First-principles data

compound & symmetry & theory & rms displacement of Ta along one axis at 0 K [pm] & rms displacement of Ta along one axis at 300 K [pm] \\
\hline
LiSr3TaO6 & R-3c & DFT-r2SCAN & 2.8 & 6.4 \\